## RbNbSBr4 (space group C2)
r2SCAN+rVV10 results
density of states effective mass for electrons: 2.3 m0
effective conduction band density of states (300 K): 8.6e+19 cm^-3
energy separation between the two lowest conduction bands: 0.63 eV
effective mass of a hole (m*h): 2.6 m0
DOS effective mass m*_DOS (holes): 6.2 m0
effective DOS Nv (T = 300 K): 3.9e+20 cm^-3

## CaCdCs₂P₂ (space group P-4m2)
r2SCAN+rVV10 results
density of states effective mass for electrons: 0.28 m0
effective conduction band density of states (300 K): 3.7e+18 cm^-3
energy separation between the two lowest conduction bands: 0.72 eV
effective mass of a hole (m*h): 1.8 m0
DOS effective mass m*_DOS (holes): 3.6 m0
effective DOS Nv (T = 300 K): 1.7e+20 cm^-3

## Ge₆N₁₄Sr₁₇ (space group P-1)
DFT (r2SCAN) results
density of states effective mass for electrons: 0.20 m0
effective conduction band density of states (300 K): 2.2e+18 cm^-3
energy separation between the two lowest conduction bands: 0.61 eV
effective mass of a hole (m*h): 2.1 m0
DOS effective mass m*_DOS (holes): 2.8 m0
effective DOS Nv (T = 300 K): 1.2e+20 cm^-3

## F₆MgSnZn (space group P312)
DFT (r2SCAN) results
density of states effective mass for electrons: 0.63 m0
effective conduction band density of states (300 K): 1.2e+19 cm^-3
energy separation between the two lowest conduction bands: 1.69 eV
effective mass of a hole (m*h): 1.3 m0
DOS effective mass m*_DOS (holes): 2.0 m0
effective DOS Nv (T = 300 K): 6.9e+19 cm^-3

## Li₆Na₂O₆Pt (space group R-3)
DFT (r2SCAN) results
density of states effective mass for electrons: 6.7 m0
effective conduction band density of states (300 K): 4.4e+20 cm^-3
energy separation between the two lowest conduction bands: 0.22 eV
effective mass of a hole (m*h): 3.5 m0
DOS effective mass m*_DOS (holes): 8.4 m0
effective DOS Nv (T = 300 K): 6.1e+20 cm^-3

## Al₂LaNdO₆ (space group Imm2)
DFT (r2SCAN) results
density of states effective mass for electrons: 0.61 m0
effective conduction band density of states (300 K): 1.2e+19 cm^-3
energy separation between the two lowest conduction bands: 0.55 eV
effective mass of a hole (m*h): 1.8 m0
DOS effective mass m*_DOS (holes): 4.1 m0
effective DOS Nv (T = 300 K): 2.1e+20 cm^-3

## CuMnO₄Pd (space group Imma)
r2SCAN+U results
density of states effective mass for electrons: 0.76 m0
effective conduction band density of states (300 K): 1.7e+19 cm^-3
gap to the next-higher conduction band in the same spin channel: 0.42 eV
effective mass of a hole (m*h): 3.0 m0
DOS effective mass m*_DOS (holes): 4.5 m0
effective DOS Nv (T = 300 K): 2.4e+20 cm^-3

## CuNiO₇P₂ (space group C2)
r2SCAN+U results
density of states effective mass for electrons: 16 m0
effective conduction band density of states (300 K): 1.7e+21 cm^-3
gap to the next-higher conduction band in the same spin channel: 2.61 eV
effective mass of a hole (m*h): 8.2 m0
DOS effective mass m*_DOS (holes): 7.1 m0
effective DOS Nv (T = 300 K): 4.7e+20 cm^-3

## C₁₇H₁₇BrO₄ (space group P-1)
r2SCAN+rVV10 results
density of states effective mass for electrons: 9.8 m0
effective conduction band density of states (300 K): 7.7e+20 cm^-3
energy separation between the two lowest conduction bands: 0.02 eV
effective mass of a hole (m*h): 22 m0
DOS effective mass m*_DOS (holes): 13 m0
effective DOS Nv (T = 300 K): 1.2e+21 cm^-3

## F₄MoNa (space group P2₁/c)
r2SCAN+U results
density of states effective mass for electrons: 7.2 m0
effective conduction band density of states (300 K): 4.9e+20 cm^-3
gap to the next-higher conduction band in the same spin channel: 0.38 eV
effective mass of a hole (m*h): 4.1 m0
DOS effective mass m*_DOS (holes): 12 m0
effective DOS Nv (T = 300 K): 1.1e+21 cm^-3

## MgO₆PbSi₂ (space group C2/c)
DFT (r2SCAN) results
density of states effective mass for electrons: 0.99 m0
effective conduction band density of states (300 K): 2.5e+19 cm^-3
energy separation between the two lowest conduction bands: 1.01 eV
effective mass of a hole (m*h): 1.8 m0
DOS effective mass m*_DOS (holes): 2.9 m0
effective DOS Nv (T = 300 K): 1.2e+20 cm^-3

## Ba₂GaLaS₅ (space group P-1)
r2SCAN+rVV10 results
density of states effective mass for electrons: 0.76 m0
effective conduction band density of states (300 K): 1.7e+19 cm^-3
energy separation between the two lowest conduction bands: 0.74 eV
effective mass of a hole (m*h): 1.6 m0
DOS effective mass m*_DOS (holes): 2.5 m0
effective DOS Nv (T = 300 K): 1e+20 cm^-3

## YCoO3 (space group Pnma)
r2SCAN+U results
density of states effective mass for electrons: 3.0 m0
effective conduction band density of states (300 K): 1.3e+20 cm^-3
energy separation between the two lowest conduction bands: 0.00 eV
effective mass of a hole (m*h): 6.1 m0
DOS effective mass m*_DOS (holes): 19 m0
effective DOS Nv (T = 300 K): 2.1e+21 cm^-3

## Ag₂O₆SrTe (space group P2₁/c)
DFT (r2SCAN) results
density of states effective mass for electrons: 6.0 m0
effective conduction band density of states (300 K): 3.6e+20 cm^-3
gap to the next-higher conduction band in the same spin channel: 0.00 eV
effective mass of a hole (m*h): 2.1 m0
DOS effective mass m*_DOS (holes): 7.6 m0
effective DOS Nv (T = 300 K): 5.3e+20 cm^-3

## C20H18N4O4 (space group P-1)
r2SCAN+rVV10 results
density of states effective mass for electrons: 2.6 m0
effective conduction band density of states (300 K): 1e+20 cm^-3
energy separation between the two lowest conduction bands: 1.33 eV
effective mass of a hole (m*h): 8.7 m0
DOS effective mass m*_DOS (holes): 10 m0
effective DOS Nv (T = 300 K): 8.5e+20 cm^-3

## Ca₂O₆TcY (space group P2₁/c)
DFT (r2SCAN) results
density of states effective mass for electrons: 5.5 m0
effective conduction band density of states (300 K): 3.3e+20 cm^-3
gap to the next-higher conduction band in the same spin channel: 0.00 eV
energy offset to the CBM of the other spin channel: 0.77 eV
effective mass of a hole (m*h): 4.2 m0
DOS effective mass m*_DOS (holes): 4.0 m0

## AgCl₅KPu (space group C2/c)
r2SCAN+rVV10 results
density of states effective mass for electrons: 11 m0
effective conduction band density of states (300 K): 8.9e+20 cm^-3
gap to the next-higher conduction band in the same spin channel: 0.00 eV
energy offset to the CBM of the other spin channel: 1.60 eV
DOS effective mass m*_DOS (holes): 25 m0
effective DOS Nv (T = 300 K): 3.1e+21 cm^-3

## Fe₂Se₂Tl (space group Cmcm)
DFT (r2SCAN) results
density of states effective mass for electrons: 5.5 m0
effective conduction band density of states (300 K): 3.2e+20 cm^-3
gap to the next-higher conduction band in the same spin channel: 0.00 eV
effective mass of a hole (m*h): 1.9 m0
DOS effective mass m*_DOS (holes): 6.8 m0
effective DOS Nv (T = 300 K): 4.5e+20 cm^-3

## S₆ScY₃ (space group P2₁/m)
DFT (r2SCAN) results
density of states effective mass for electrons: 1.1 m0
effective conduction band density of states (300 K): 3e+19 cm^-3
energy separation between the two lowest conduction bands: 0.45 eV
effective mass of a hole (m*h): 0.76 m0
DOS effective mass m*_DOS (holes): 1.1 m0
effective DOS Nv (T = 300 K): 3.1e+19 cm^-3

## Cl₆Cs₂Rb₃Tl (space group C2/m)
r2SCAN+rVV10 results
density of states effective mass for electrons: 0.96 m0
effective conduction band density of states (300 K): 2.4e+19 cm^-3
energy separation between the two lowest conduction bands: 0.46 eV
effective mass of a hole (m*h): 8.0 m0
DOS effective mass m*_DOS (holes): 11 m0
effective DOS Nv (T = 300 K): 8.6e+20 cm^-3

## layered perovskite dirubidium manganese tetrafluoride
r2SCAN+U results
density of states effective mass for electrons: 0.50 m0
effective conduction band density of states (300 K): 8.8e+18 cm^-3
gap to the next-higher conduction band in the same spin channel: 1.57 eV
effective mass of a hole (m*h): 41 m0
DOS effective mass m*_DOS (holes): 25 m0
effective DOS Nv (T = 300 K): 3.1e+21 cm^-3

## BrCsO₃U (space group P2₁/m)
r2SCAN+rVV10 results
density of states effective mass for electrons: 19 m0
effective conduction band density of states (300 K): 2e+21 cm^-3
energy separation between the two lowest conduction bands: 0.00 eV
effective mass of a hole (m*h): 6.7 m0
DOS effective mass m*_DOS (holes): 7.5 m0
effective DOS Nv (T = 300 K): 5.2e+20 cm^-3

## O₁₄S₂Sm₂Te₂Zn (space group P-1)
DFT (r2SCAN) results
density of states effective mass for electrons: 3.6 m0
effective conduction band density of states (300 K): 1.7e+20 cm^-3
energy separation between the two lowest conduction bands: 0.26 eV
effective mass of a hole (m*h): 5.3 m0
DOS effective mass m*_DOS (holes): 7.4 m0
effective DOS Nv (T = 300 K): 5e+20 cm^-3

## O₄Pd₃Sr (space group Pm-3n)
HSE06 + SOC results
density of states effective mass for electrons: 0.47 m0
effective conduction band density of states (300 K): 8.1e+18 cm^-3
effective mass of a hole (m*h): 1.1 m0
DOS effective mass m*_DOS (holes): 0.93 m0
effective DOS Nv (T = 300 K): 2.2e+19 cm^-3

## KO₈P₂U (space group R-3)
r2SCAN+U results
density of states effective mass for electrons: 10 m0
effective conduction band density of states (300 K): 8e+20 cm^-3
gap to the next-higher conduction band in the same spin channel: 0.02 eV
energy offset to the CBM of the other spin channel: 0.15 eV
DOS effective mass m*_DOS (holes): 14 m0
effective DOS Nv (T = 300 K): 1.4e+21 cm^-3

## Be₂BiCl₈Cs (space group R-3)
r2SCAN+rVV10 results
density of states effective mass for electrons: 6.7 m0
effective conduction band density of states (300 K): 4.3e+20 cm^-3
energy separation between the two lowest conduction bands: 0.00 eV
effective mass of a hole (m*h): 7.3 m0
DOS effective mass m*_DOS (holes): 17 m0
effective DOS Nv (T = 300 K): 1.8e+21 cm^-3

## CsO₅V₂ (space group P2₁/c)
r2SCAN+U results
density of states effective mass for electrons: 10 m0
effective conduction band density of states (300 K): 8.1e+20 cm^-3
gap to the next-higher conduction band in the same spin channel: 0.00 eV
effective mass of a hole (m*h): 19 m0
DOS effective mass m*_DOS (holes): 11 m0
effective DOS Nv (T = 300 K): 9.3e+20 cm^-3

## Ag₂CaF₄ (space group Cmmm)
DFT (r2SCAN) results
density of states effective mass for electrons: 0.53 m0
effective conduction band density of states (300 K): 9.6e+18 cm^-3
energy separation between the two lowest conduction bands: 4.20 eV
effective mass of a hole (m*h): 1.5 m0
DOS effective mass m*_DOS (holes): 3.9 m0
effective DOS Nv (T = 300 K): 1.9e+20 cm^-3

## Cs₂H₄Ni (space group I4/mmm)
DFT (r2SCAN) results
density of states effective mass for electrons: 0.91 m0
effective conduction band density of states (300 K): 2.2e+19 cm^-3
energy separation between the two lowest conduction bands: 1.15 eV
effective mass of a hole (m*h): 12 m0
DOS effective mass m*_DOS (holes): 16 m0
effective DOS Nv (T = 300 K): 1.6e+21 cm^-3

## CsF₈Tc (space group P4/nmm)
DFT (r2SCAN) results
density of states effective mass for electrons: 20 m0
effective conduction band density of states (300 K): 2.2e+21 cm^-3
energy separation between the two lowest conduction bands: 0.00 eV
DOS effective mass m*_DOS (holes): 38 m0
effective DOS Nv (T = 300 K): 5.9e+21 cm^-3
energy separation between the two highest valence bands: 0.00 eV

## La2PdN2 (space group I4/mmm)
DFT (r2SCAN) results
density of states effective mass for electrons: 0.79 m0
effective conduction band density of states (300 K): 1.8e+19 cm^-3
energy separation between the two lowest conduction bands: 0.65 eV
effective mass of a hole (m*h): 0.43 m0
DOS effective mass m*_DOS (holes): 1.3 m0
effective DOS Nv (T = 300 K): 3.7e+19 cm^-3

## CaCeS₄Tl₂ (space group P2/m)
r2SCAN+rVV10 results
density of states effective mass for electrons: 19 m0
effective conduction band density of states (300 K): 2.1e+21 cm^-3
energy separation between the two lowest conduction bands: 0.00 eV
effective mass of a hole (m*h): 0.67 m0
DOS effective mass m*_DOS (holes): 0.77 m0
effective DOS Nv (T = 300 K): 1.7e+19 cm^-3